* Ni3GaO7 (space group P-1, No. 2), gap: HSE06, wavelength: 365, period: 100, width: 30, height: 150: Meep, on r2SCAN with the gap of HSE06 WGP ER (λ = 365 nm) 16.8 dB, WGP transmission T (λ = 365 nm) 73 %
* Sr2Au3Zn2 (space group Cmcm, No. 63): Meep, on r2SCAN WGP ER (λ = 365 nm) 16.8 dB, WGP transmission T (λ = 365 nm) 61 %
* Hf2Zr3Ge4 (space group P2_1/c, No. 14): Meep, on r2SCAN WGP ER (λ = 365 nm) 32.2 dB, WGP transmission T (λ = 365 nm) 64 %